r²SCAN+SOC gives holes in YCl3 (#12) a thermopower S with 1e+18 carriers/cm³ at 900 K of 782 μV K⁻¹, a thermopower S with 1e+19 carriers/cm³ at 900 K of 584 μV K⁻¹, a thermopower S with 1e+20 carriers/cm³ at 900 K of 387 μV K⁻¹ and a thermopower S with 1e+21 carriers/cm³ at 900 K of 198 μV K⁻¹.
r²SCAN+SOC gives holes in bridgmanite (MgSiO3) a thermopower S with 1e+18 carriers/cm³ at 900 K of 877 μV K⁻¹, a thermopower S with 1e+19 carriers/cm³ at 900 K of 679 μV K⁻¹, a thermopower S with 1e+20 carriers/cm³ at 900 K of 481 μV K⁻¹ and a thermopower S with 1e+21 carriers/cm³ at 900 K of 287 μV K⁻¹.
r²SCAN+SOC predicts that electrons in CuAlSeS (Cc) has a thermopower S with 1e+18 carriers/cm³ at 900 K of -483 μV K⁻¹, a thermopower S with 1e+19 carriers/cm³ at 900 K of -296 μV K⁻¹ and a thermopower S with 1e+20 carriers/cm³ at 900 K of -171 μV K⁻¹.
r²SCAN+SOC gives electrons in Cu2CdSiSe2S2 (Fmm2) a thermopower S with 1e+18 carriers/cm³ at 900 K of -427 μV K⁻¹, a thermopower S with 1e+19 carriers/cm³ at 900 K of -240 μV K⁻¹ and a thermopower S with 1e+20 carriers/cm³ at 900 K of -105 μV K⁻¹.
HSE06+SOC gives electrons in Ba2Ca2BiAsO (I4mm) a thermopower S with 1e+18 carriers/cm³ at 900 K of -74 μV K⁻¹, a thermopower S with 1e+19 carriers/cm³ at 900 K of -248 μV K⁻¹ and a thermopower S with 1e+20 carriers/cm³ at 900 K of -126 μV K⁻¹.
r²SCAN+SOC predicts that holes in NbOCl3 (#113) (remark: The holes are so heavy that they may hop rather than move in bands, which the calculation assumes) has a thermopower S with 1e+18 carriers/cm³ at 900 K of 888 μV K⁻¹, a thermopower S with 1e+19 carriers/cm³ at 900 K of 690 μV K⁻¹, a thermopower S with 1e+20 carriers/cm³ at 900 K of 492 μV K⁻¹ and a thermopower S with 1e+21 carriers/cm³ at 900 K of 294 μV K⁻¹.
HSE06+SOC gives holes in RhSbS4 (C2/m) a thermopower S with 1e+18 carriers/cm³ at 900 K of 720 μV K⁻¹, a thermopower S with 1e+19 carriers/cm³ at 900 K of 522 μV K⁻¹, a thermopower S with 1e+20 carriers/cm³ at 900 K of 326 μV K⁻¹ and a thermopower S with 1e+21 carriers/cm³ at 900 K of 152 μV K⁻¹.
r²SCAN+SOC gives holes in AgBiSCl2 (#63) (remark: The undoped crystal's own electrons and holes change the coefficient by 10 μV/K or more up to 10¹⁹ per cm³ at 900 K, and the second set's often at heavier doping and lower temperature too. Those values hang on the gap, and on giving electrons and holes the same relaxation time. r2SCAN usually makes a gap too narrow. HSE06 gives these bands a gap of 1.55 eV) a thermopower S with 1e+18 carriers/cm³ at 900 K of 200 μV K⁻¹, a thermopower S with 1e+19 carriers/cm³ at 900 K of 541 μV K⁻¹, a thermopower S with 1e+20 carriers/cm³ at 900 K of 361 μV K⁻¹ and a thermopower S with 1e+21 carriers/cm³ at 900 K of 172 μV K⁻¹.